{"compound": "MoO₃", "space_group": "#11", "method": "r2SCAN+rVV10", "E_exfol [meV Å⁻²]": 25.0, "E_exfol/atom [meV atom⁻¹]": 45, "ionization potential (IP) of the isolated layer [eV]": 8.86, "monolayer electron affinity χ [eV]": 6.65}
{"compound": "C₈H₈O₄Zn", "space_group": "#2", "method": "r2SCAN+rVV10", "E_exfol [meV Å⁻²]": 11.6, "E_exfol/atom [meV atom⁻¹]": 9, "ionization potential (IP) of the isolated layer [eV]": 5.90, "monolayer electron affinity χ [eV]": 0.70}
{"compound": "Nb₂NiS₆", "space_group": "#12", "method": "r2SCAN+rVV10", "E_exfol [meV Å⁻²]": 21.9, "E_exfol/atom [meV atom⁻¹]": 71, "monolayer DOS at EF [per eV per atom]": 0.17, "energy overlap between the valence and conduction bands of a single layer [eV]": 0.44, "monolayer work function [eV]": 5.82}
{"compound": "C₈H₆N₃NaO₂", "space_group": "#15", "method": "r2SCAN+rVV10", "E_exfol [meV Å⁻²]": 12.3, "E_exfol/atom [meV atom⁻¹]": 8, "ionization potential (IP) of the isolated layer [eV]": 5.24, "monolayer electron affinity χ [eV]": 1.98}
{"compound": "Co₁₆MoO₄(TeO₆)₄(TeO₃)₃", "space_group": "#1", "method": "r2SCAN+U+rVV10", "E_exfol [meV Å⁻²]": 18.2}
{"compound": "CrSe₂", "space_group": "#164", "method": "r2SCAN+U+rVV10", "E_exfol [meV Å⁻²]": 29.8, "exfoliation energy without dispersion correction [meV Å⁻²]": 12.7}
{"compound": "HgGeBr₄", "space_group": "#12", "method": "r2SCAN+rVV10", "E_exfol [meV Å⁻²]": 12.8, "E_exfol/atom [meV atom⁻¹]": 60, "exfoliation energy for a more favorable stacking order [meV Å⁻²]": 13.1}
{"compound": "C₁₂H₈MnN₈", "space_group": "#4", "method": "r2SCAN+rVV10", "E_exfol [meV Å⁻²]": 13.7, "E_exfol/atom [meV atom⁻¹]": 13, "ionization potential (IP) of the isolated layer [eV]": 3.74, "monolayer electron affinity χ [eV]": 1.88}